Simulation summary

Compound	Space group	Case	Method	Remark	Result
Imm2 Cu2GeTe3 (121) on P6_3/mmc Na3Sb (10-10)	-	-	r2SCAN+rVV10	this method failed a lab check: work of separation	W_sep 0.783 J/m^2
Bi2Mg3S2Cl8	C2/m	-	PBE0@PBE	-	computed band gap 3.71 eV
Mg2K2SbP	P4mm	-	HSE06 hybrid DFT	-	computed minimum direct energy gap 1.90 eV; computed band gap with SOC 1.71 eV; computed minimum vertical band gap in the presence of SOC 1.74 eV
CaNiRuGa2	I-4m2	-	r2SCAN meta-GGA	-	computed band gap 0.00 eV
Rb2Cs4SbAs	P-6m2	-	r2SCAN+rVV10	-	E_hull 16 meV/atom; E_coh per atom 1.83 eV/atom; density 3.87 g/cc; formation energy with SOC -0.501 eV/atom
SnIrNiLaP	P4/nmm	-	r2SCAN meta-GGA	-	per-atom electron population of the occupied La(5d) states 2.4; E_F-referenced center of mass of the occupied La 5d partial DOS -3.02 eV; per-atom electron population of the occupied La(4f) states 0.2; E_F-referenced center of mass of the occupied La 4f partial DOS -2.11 eV; per-atom electron population of the occupied Ni(3d) states 8.9; E_F-referenced center of mass of the occupied Ni 3d partial DOS -2.07 eV
SbAs3Te6 (001) surface	P2_1/m	Te termination above As, from the bulk band edges	r2SCAN+rVV10	-	E_vac − E_VBM 4.83 eV
Sc4Pd2Ag	R-3m	-	r2SCAN meta-GGA	-	first-neighbor distance r(Sc–Pd) 2.76 Å; first-neighbor distance r(Sc–Ag) 2.91 Å
MnNiPdGa	F-43m	-	r2SCAN meta-GGA	-	g(E_F) 0.57 per eV per atom
Be17Zr2	R-3m	-	r2SCAN meta-GGA	-	ΔE_f -0.26 eV/atom
Mn2CrAl	P4/mmm	-	r2SCAN meta-GGA	-	net magnetization 1.03 μB per atom
Pb3As2Te2S4	R-3m	-	r2SCAN+rVV10	-	E_hull 37 meV/atom; E_coh per atom 3.34 eV/atom; density 6.72 g/cc; formation energy with SOC -0.297 eV/atom